First-principles data

When a solid solution of palladium in rhodium at a temperature of 450 K is calculated with r2SCAN meta-GGA, the grain boundary segregation free energy is -0.259 eV, the E_seg at the most stable site is -0.415 eV and the lattice volume expansion per solute atom is 1.139 Å^3.